DFT (r2SCAN) run on CmAsO4 in #88 finished: magnitude of the O quadrupole coupling constant = 8.34 MHz, highest NQR transition frequency for O = 2.47 MHz